Calculated properties

| crystal | space group | functional | result |
|---|---|---|---|
| P₄Te₃ | R3̄m, No. 166 | rev-vdW-DF2 | unit-cell volume (hexagonal axes) 951.0 Å³; number of formula units Z 6 |
| platinum thorium selenide (Pt₂ThSe₄) | I4₁/a, No. 88 | r2SCAN+D4 | unit-cell volume 642.6 Å³; number of formula units Z 4 |